## Cu3VTe3S (R3m), Cr_{Cu}, optimal growth conditions for forming the defect
r2SCAN with HSE06 band edges results
E_f(q = +1, E_F = E_VBM): 1.40 eV
E_f(q = 0, E_F = E_VBM): 1.42 eV
E_f(q = -1, E_F = E_VBM): 2.27 eV

## Bi2O2(SeO4) (Ccce), Bi vacancy, in equilibrium with the phases into which the crystal would decompose
r2SCAN with HSE06 band edges results
remark: further charges may be stable
E_f(q = +1, E_F = E_VBM): 2.21 eV
E_f(q = 0, E_F = E_VBM): 3.63 eV
E_f(q = -1, E_F = E_VBM): 4.84 eV
E_f(q = -3, E_F = E_VBM): 6.77 eV

## C18H18Br2N2 (P21/c), O on N's site, in equilibrium with the phases into which the crystal would decompose
r2SCAN+rVV10 with HSE06 band edges results
E_f(q = +1, E_F = E_VBM): -1.23 eV
E_f(q = 0, E_F = E_VBM): 0.29 eV
E_f(q = -1, E_F = E_VBM): 4.37 eV

## bulk Janus 3R-MoSeS, Se_{i}, optimal growth conditions for forming the defect
r2SCAN+rVV10 with HSE06 band edges results
E_f(q = +2, E_F = E_VBM): 4.25 eV
E_f(q = +1, E_F = E_VBM): 3.96 eV
E_f(q = 0, E_F = E_VBM): 3.55 eV
E_f(q = -2, E_F = E_VBM): 6.98 eV

## Ca3WO6 (R-3), interstitial Ca, in the growth that favours it most
r2SCAN with HSE06 band edges results
remark: further charges may be stable
E_f(q = +2, E_F = E_VBM): -4.23 eV
E_f(q = +1, E_F = E_VBM): -0.50 eV

## La3CuSiSe7 (P63), La_{Cu}, optimal growth conditions for forming the defect
r2SCAN+rVV10 with HSE06 band edges results
remark: further charges may be stable
E_f(q = +2, E_F = E_VBM): -0.05 eV

## Cu3SbSe3 (Pnma), Sb_{Cu}, 4c site (0.21, 0.25, 0.05), most favorable growth conditions for this defect
r2SCAN with HSE06 band edges results
remark: further charges may be stable
E_f(q = +2, E_F = E_VBM): 0.62 eV
E_f(q = +1, E_F = E_VBM): 1.21 eV
E_f(q = 0, E_F = E_VBM): 1.71 eV
E_f(q = -1, E_F = E_VBM): 2.70 eV
E_f(q = -2, E_F = E_VBM): 3.99 eV
E_f(q = -3, E_F = E_VBM): 5.35 eV

## Ba2GeSb4S10 (P42/mbc), Ge on Sb's site, site 8h at 0.13 0.41 0, in the growth that favours it most
r2SCAN+rVV10 with HSE06 band edges results
E_f(q = +1, E_F = E_VBM): 0.23 eV
E_f(q = 0, E_F = E_VBM): 0.77 eV
E_f(q = -1, E_F = E_VBM): 1.33 eV

## Bi4GeSe7 (P-3m1), V_{Bi}, 2d (1/3, 2/3, z) with z = 0.15, growth limit where the defect's ΔH_f is lowest
r2SCAN+rVV10 with HSE06 band edges results
remark: By its imaginary polar vibration the perfect crystal would distort at 0 K, and these numbers are for the undistorted form
E_f(q = +1, E_F = E_VBM): 1.34 eV
E_f(q = -3, E_F = E_VBM): 1.96 eV

## Ba2LaAg5S6 (C2/m), K_{Ba}, optimal growth conditions for forming the defect
r2SCAN with HSE06 band edges results
E_f(q = 0, E_F = E_VBM): 0.77 eV
E_f(q = -1, E_F = E_VBM): 0.83 eV

## Mg4Sb2O9 (P-3c1), Mg_{i}, optimal growth conditions for forming the defect
r2SCAN with HSE06 band edges results
remark: further charges may be stable
E_f(q = +2, E_F = E_VBM): -3.87 eV

## Ni2Sc2O7 (Fd-3m), V_{Sc}, atomic chemical potentials pinned by the products of host decomposition
r2SCAN with HSE06 band edges results
E_f(q = -3, E_F = E_VBM): 8.47 eV

## CdBeS2 (I-42d), S_{Cd}, optimal growth conditions for forming the defect
r2SCAN with HSE06 band edges results
E_f(q = +4, E_F = E_VBM): 1.22 eV
E_f(q = +3, E_F = E_VBM): 0.61 eV
E_f(q = +1, E_F = E_VBM): 1.06 eV
E_f(q = 0, E_F = E_VBM): 1.85 eV
E_f(q = -1, E_F = E_VBM): 3.97 eV
E_f(q = -2, E_F = E_VBM): 6.45 eV

## CdCON2H4Cl2 (P-1), S_{N}, 2i site, fractional coordinates 0.48, 0.06, 0.8, in equilibrium with the competing phases the host would decompose into
r2SCAN+rVV10 with HSE06 band edges results
E_f(q = 0, E_F = E_VBM): 4.19 eV
E_f(q = -1, E_F = E_VBM): 7.02 eV

## bridgmanite (MgSiO3) (Pnma), N_{O}, 8d site (0.2, 0.55, 0.7), growth conditions most favorable to the defect
r2SCAN with HSE06 band edges results
E_f(q = 0, E_F = E_VBM): 2.60 eV
E_f(q = -1, E_F = E_VBM): 5.46 eV

## Ba2B4Se13 (P21/c), V_{Ba}, Wyckoff site 4e at 0.1, 0.1, 0.22, growth conditions giving the lowest defect formation energy
r2SCAN with HSE06 band edges results
E_f(q = -2, E_F = E_VBM): 2.52 eV

## Ta2Pt3Se8 (Pbam), W_{Ta}, optimal growth conditions for forming the defect
r2SCAN with HSE06 band edges results
remark: further charges may be stable
E_f(q = +1, E_F = E_VBM): -0.05 eV
E_f(q = -1, E_F = E_VBM): 2.36 eV

## BiRhSe (P213), Cl_{Se}, optimal growth conditions for forming the defect
r2SCAN with HSE06 band edges results
remark: further charges may be stable
E_f(q = 0, E_F = E_VBM): 0.82 eV

## CuGaOS (P21/c), S_{O}, optimal growth conditions for forming the defect
r2SCAN with HSE06 band edges results
E_f(q = 0, E_F = E_VBM): 0.99 eV

## C4H6N8S2 (P21/c), V_{C}, 4e (0.4, 0.07, 0.14), μ_i from equilibrium with the host's decomposition phases
r2SCAN+rVV10 with HSE06 band edges results
E_f(q = +1, E_F = E_VBM): 1.63 eV
E_f(q = 0, E_F = E_VBM): 0.67 eV
E_f(q = -1, E_F = E_VBM): 4.24 eV
E_f(q = -2, E_F = E_VBM): 8.24 eV

## perovskite YGaO3 (Pnma), Mg_{Ga}, optimal growth conditions for forming the defect
r2SCAN with HSE06 band edges results
E_f(q = +1, E_F = E_VBM): 1.39 eV
E_f(q = 0, E_F = E_VBM): 1.53 eV
E_f(q = -1, E_F = E_VBM): 2.40 eV

## Ca3In2As4 (Pnnm), C on As's site, site 4g at 0.26 0.57 0, in the growth that favours it most
r2SCAN+rVV10 with HSE06 band edges results
E_f(q = 0, E_F = E_VBM): 3.19 eV
E_f(q = -1, E_F = E_VBM): 3.20 eV

## Ca5ZnO6 (C2/m), Li_{Ca}, Wyckoff position 4g (0, 0.34, 0), chemical potential limit giving the lowest defect formation energy
r2SCAN with HSE06 band edges results
E_f(q = +1, E_F = E_VBM): 1.08 eV
E_f(q = 0, E_F = E_VBM): 1.19 eV
E_f(q = -1, E_F = E_VBM): 2.15 eV

## rock-salt SrTe (Fm-3m), O on Te's site, in the growth that favours it most
r2SCAN+rVV10 with HSE06 band edges results
E_f(q = +2, E_F = E_VBM): 2.13 eV
E_f(q = 0, E_F = E_VBM): 1.79 eV

## brownmillerite Sr2In2O5 (Ima2), Sm_{Sr}, optimal growth conditions for forming the defect
r2SCAN with HSE06 band edges results
E_f(q = +1, E_F = E_VBM): -1.55 eV
E_f(q = 0, E_F = E_VBM): 0.73 eV

## K2AgSbS4 (Pnn2), Ag vacancy, site 2a at 0 0 0.51, in the growth that favours it most
r2SCAN+rVV10 with HSE06 band edges results
remark: further charges may be stable
E_f(q = 0, E_F = E_VBM): 0.65 eV
E_f(q = -1, E_F = E_VBM): 1.02 eV

## Sn3TeSe8 (R-3m), Te on Sn's site, in the growth that favours it most
r2SCAN+rVV10 with HSE06 band edges results
remark: further charges may be stable; Its formation energy is below zero at every Fermi level, so either the crystal takes up this defect in bulk, or a competing phase that would limit it isn't listed
E_f(q = 0, E_F = E_VBM): -0.14 eV

## ZnGa4As4S (R3m), O_{As}, lattice site 3a (0 0 0.95), growth environment most favourable for its incorporation
r2SCAN with HSE06 band edges results
E_f(q = +1, E_F = E_VBM): 1.30 eV
E_f(q = 0, E_F = E_VBM): 2.40 eV
E_f(q = -1, E_F = E_VBM): 3.60 eV

## ZnInGaO4 (R3m), F_{O}, lattice site 3a (0 0 0.36), growth environment most favourable for its incorporation
r2SCAN with HSE06 band edges results
remark: further charges may be stable
E_f(q = +1, E_F = E_VBM): -2.75 eV
E_f(q = 0, E_F = E_VBM): 0.23 eV

## Li5TlO4 (P42/nmc), Dy_{Tl}, optimal growth conditions for forming the defect
r2SCAN with HSE06 band edges results
E_f(q = +2, E_F = E_VBM): 0.43 eV
E_f(q = +1, E_F = E_VBM): -0.36 eV
E_f(q = 0, E_F = E_VBM): 0.52 eV

## cubic Ca2Ge, V_{Ca}, optimal growth conditions for forming the defect
r2SCAN with HSE06 band edges results
remark: further charges may be stable
E_f(q = +2, E_F = E_VBM): 1.90 eV
E_f(q = +1, E_F = E_VBM): 2.76 eV
E_f(q = 0, E_F = E_VBM): 2.80 eV
E_f(q = -1, E_F = E_VBM): 3.15 eV
E_f(q = -2, E_F = E_VBM): 3.62 eV

## BaCu2GeSe4 (P3121), F_{Se}, 6c site (0.04, 0.53, 0.05), most favorable growth conditions for this defect
r2SCAN+rVV10 with HSE06 band edges results
E_f(q = +1, E_F = E_VBM): 1.13 eV
E_f(q = 0, E_F = E_VBM): 2.69 eV
E_f(q = -1, E_F = E_VBM): 2.74 eV